According to HSEsol, Mg8Cd7ZnTe4Se12 (P1) has a unit cell volume of 896.3 Å³, a number of formula units Z of 1 and a volume per atom of 28.01 Å³.
At the MACE-MPA-0 (machine-learned potential) level, monoclinic HfSnO4 (Pm) shows a unit cell volume (Z = 1) of 71.37 Å³.
According to PBEsol, hexagonal AuPd (P-6m2) has a unit cell volume of 31.55 Å³, a number of formula units Z of 1 and a volume per atom of 15.78 Å³.
According to PET-OMat-S (machine-learned potential), monoclinic HfNbO4 (P21) has a unit cell volume (12 atoms) of 138.2 Å³ and a volume per atom of 11.52 Å³.
According to PBEsol, orthorhombic InAlNAs (Pmm2) has a unit-cell volume of 72.47 Å³ and a number of formula units Z of 1.
At the PBEsol level, orthorhombic Ta3Co4Ge4 (Immm) shows a unit cell volume of 299.1 Å³, a number of atoms in the cell of 22 and a volume per atom of 13.60 Å³.
According to r2SCAN+U, monoclinic CrTiO3 (C2) has a cell volume V of 205.6 Å³, a number of formula units Z of 4 and a volume per atom of 10.28 Å³.
According to PET-OMAD-S (machine-learned potential), tetragonal MgHg2S2Se (I4mm) has a unit cell volume (Z = 2) of 246.2 Å³ and a volume per atom of 20.52 Å³.